DFT results

[PET-OMat-S (machine-learned potential)] VMoNi4 in Pmmn: volume = 11.8 Å³/atom
[r2SCAN] orthorhombic Ir5Zr3 in Cmmm: mean Bader charge (Zr) = 1.79 e, mean Bader charge (Ir) = -1.07 e
[r2SCAN] orthorhombic AlTi4Zn3 in Pmmm: bulk modulus = 115 GPa
[r2SCAN] tetragonal Ag2Si2Y in I4/mmm: unscreened plasma energy of free electrons = 4.44 eV, least unscreened plasma energy over polarisations = 4.25 eV, lowest plasmon = 14.68 eV, sunlight absorbed by an opaque piece = 47 %, daylight through a 10 nm film = 31 %, width of hyperbolic range = 0.00 eV
[PBEsol] Ru10SiGe in C2/m: bulk modulus = 292 GPa
[rev-vdW-DF2] Co3Ag2Cu in C2/m, on the lattice of Co3Ag2Al: magnetic moment = 0.81 μB/atom
[r2SCAN] tetragonal AmCuOS in P4/nmm: nearest neighbours (Am–O) = 2.31 Å, nearest neighbours (Cu–S) = 2.39 Å
[r2SCAN] cubic CMg2Rh6 in Fm-3m: permittivity at 633 nm (ε1) = -11, permittivity at 633 nm (ε2) = 13
[rVV10] YHBr2 in P63/mmc: elastic constant C13 = 10.02 GPa, elastic constant C33 = 35.69 GPa, elastic constant C44 = 7.82 GPa, Poisson's ratio (Hill average) = 0.258
[r²SCAN shifted to the HSE06 gap] orthorhombic ClF2La in Cmcm: refractive index at 589 nm (along a) = 1.70, refractive index at 589 nm (along b) = 1.75, refractive index at 589 nm (along c) = 1.66
[r²SCAN+rVV10] rhombohedral K3Po3SeTa in R3m: electrons per atom (filled shells, Se 4p) = 4.7, band centre from the valence band top (filled shells, Se 4p) = -2.49 eV
[SCAN+rVV10] cubic AlMnNiRu in F-43m, +2.25% uniaxial strain along [001], other dimensions held: magnetic moment = 1.02 μB/atom